{"formula": "Zr4Al2CO", "sg": "P-3m1", "xc": "DFT-PBEsol", "unit cell volume [Å³]": 131.1, "number of atoms in the cell": 8}
{"formula": "LaNiBi", "sg": "P63/mmc", "xc": "rMS-RPBEl", "unit cell volume (6 atoms) [Å³]": 149.0}
{"formula": "β-quartz GeO2", "sg": "P6222", "xc": "DFT-PBE", "unit cell volume [Å³]": 153.8, "number of atoms in the cell": 9, "volume per atom [Å³]": 17.09}
{"formula": "monoclinic ordered Sn0.5Ge0.5Te", "sg": "Cm, #8", "xc": "PET-OMat-S (machine-learned potential)", "unit cell volume [Å³]": 246.6, "number of atoms in the cell": 8}
{"formula": "AuSn", "sg": "Fm-3m", "xc": "BEEF-vdW", "unit cell volume (8 atoms) [Å³]": 200.6}
{"formula": "monoclinic MoNiCu5", "sg": "Cm, #8", "xc": "DFT-PBEsol", "unit cell volume [Å³]": 165.4, "number of formula units Z": 2}
{"formula": "trigonal ZrWC", "sg": "P3m1, #156", "xc": "PET-MAD-S 1.6 (machine-learned potential)", "unit cell volume [Å³]": 42.82, "number of formula units Z": 1}
{"formula": "tetragonal Hf2Ni2Rh4B", "sg": "I4/mmm, #139", "xc": "DFT-r2SCAN", "unit cell volume (18 atoms) [Å³]": 242.1}